Calculated properties

formula; symmetry; functional; mean bond length at the Cs site for 2-fold coordination [Å]
Cs2Pb2STe2; C2/m; r2SCAN; 3.587